DFT results

r²SCAN+rVV10 gives tetragonal CsLi2Cd2Cl7 (I4/mmm, no. 139) an energy above the convex hull of 16 meV atom⁻¹, a cohesive energy of 3.15 eV atom⁻¹ and a ρ of 3.62 g/cm³. r²SCAN+U gives orthorhombic Na2InCrF8 (Cmmm, no. 65) an energy above the convex hull of 27 meV atom⁻¹ and a ρ of 3.78 g/cm³. DFT-r2SCAN gives K2YNpO6 (Fm-3m) an energy above the convex hull of 10 meV atom⁻¹, a cohesive energy of 5.59 eV atom⁻¹, a ρ of 5.37 g/cm³ and a ΔE_f with SOC of -2.913 eV atom⁻¹. DFT-r2SCAN gives GdBiO4 (C2/c) an energy above the convex hull of 6 meV atom⁻¹, a cohesive energy of 5.10 eV atom⁻¹, a ρ of 8.77 g/cm³ and a ΔE_f with SOC of -2.077 eV atom⁻¹. r²SCAN+rVV10 predicts that monoclinic Cs2Bi2PaS6 (C2/m, no. 12) has an energy above the convex hull of 40 meV atom⁻¹, a cohesive energy of 4.12 eV atom⁻¹, a ρ of 5.16 g/cm³ and a ΔE_f with SOC of -1.150 eV atom⁻¹. r²SCAN+U+rVV10 gives tetragonal Tl3MnBr5 (I4/mcm, no. 140) an energy above the convex hull of 26 meV atom⁻¹, a ρ of 6.30 g/cm³ and a ΔE_f with SOC of -0.982 eV atom⁻¹. r²SCAN+U predicts that monoclinic Ca12Co7ScO24 (C2, no. 5) has an energy above the convex hull of 36 meV atom⁻¹ and a ρ of 4.43 g/cm³. r²SCAN+U predicts that tetragonal NiFe2O4 (P4122, no. 91) has an energy above the convex hull of 0.0 meV atom⁻¹ and a ρ of 5.34 g/cm³. In the lab, NiFe2O4 (inverse spinel, Fd-3m) shows a density of 5.33 g/cm³ (powder).